## NaLiGa2Te4 (#38)
HSEsol results
total spin moment: 0.00 μB per formula unit

## Sr2IrZn (#38)
r²SCAN+rVV10 results
total spin moment: 0.00 μB per formula unit

## LiBeSi (#194)
r2SCAN meta-GGA results
total spin moment: 0.00 μB per formula unit

## beta-NiMn
r2SCAN meta-GGA results
total spin moment: 4.71 μB per formula unit

## Eu2SeTe (#123)
DFT (PBE) results
remark: another spin order may be lower
total spin moment: 13.95 μB per formula unit

## RaAlGeH (#31)
r²SCANh results
total spin moment: 0.00 μB per formula unit

## PbHClF2 (#11)
r²SCAN+rVV10 results
total spin moment: 0.00 μB per formula unit

## Li7BiSe2 (#12)
r2SCAN meta-GGA results
total spin moment: 0.00 μB per formula unit

## Np2O4F (C2/m)
r²SCAN+U results
total spin moment: 0.00 μB per formula unit

## MgNi4Zn (#216)
r2SCAN meta-GGA results
total spin moment: 0.00 μB per formula unit

## Pb3CuRu4O14 (#166)
DFT (PBEsol) results
total spin moment: 0.00 μB per formula unit

## LaCo2As2 (#139)
DFT (PBE) results
total spin moment: 1.64 μB per formula unit

## Cs2TlRuF6 (Fm-3m)
HSE06 hybrid DFT results
total spin moment: 1.0 μB per formula unit

## CaFe11O16 (P1)
r²SCAN+U results
total spin moment: 22.00 μB per formula unit

## α-SnS (#62)
rev-vdW-DF2 results
total spin moment: 0.00 μB per formula unit

## Ba3NiO4 (#148)
r²SCAN+U results
total spin moment: 0.00 μB per formula unit

## LaCoZn2Ga (#123)
r2SCAN meta-GGA results
total spin moment: 0.88 μB per formula unit

## Zr2Cr2Mn15 (#8)
r2SCAN meta-GGA results
total spin moment: 0.00 μB per formula unit

## SrReF6 (#166)
HSE06 hybrid DFT results
remark: another spin order may be lower
total spin moment: 3.00 μB per formula unit

## Ta17C9N10 (C2/m)
r2SCAN meta-GGA results
total spin moment: 0.00 μB per formula unit

## Ba16CuHf3O24 (#2)
r²SCAN0 results
remark: the magnetic order is undecided
total spin moment: 1.00 μB per formula unit

## Sr2O(CN2) (#166)
r²SCAN+rVV10 results
total spin moment: 0.00 μB per formula unit

## La4Ti5Si4O22 (C2/m)
HSE06 hybrid DFT results
remark: the magnetic order is undecided
total spin moment: 2.00 μB per formula unit

## MnFe4As4 (#87)
r2SCAN meta-GGA results
remark: the magnetic order is undecided
total spin moment: 0.00 μB per formula unit

## NaMgBN2 (#119)
r2SCAN meta-GGA results
total spin moment: 0.00 μB per formula unit

## HgCdTeS (#160)
r²SCAN+rVV10 results
total spin moment: 0.00 μB per formula unit

## Ba2Mn2Ni4BeSiAs4 (#139)
r2SCAN meta-GGA results
total spin moment: 0.00 μB per formula unit

## CoPaO4 (I41/amd)
r2SCAN meta-GGA results
total spin moment: 0.00 μB per formula unit

## Ti4Ir5Ni (#123)
DFT (PBEsol) results
remark: doubtful
total spin moment: 0.10 μB per formula unit

## Li2MgGe (#59)
r2SCAN meta-GGA results
total spin moment: 0.00 μB per formula unit

## D019 Fe3Ga (#194)
PBEsol+SOC results
total spin moment: 6.36 μB per formula unit

## Zr32N43 (P-1)
r2SCAN meta-GGA results
remark: the magnetic order is undecided
total spin moment: 1.00 μB per formula unit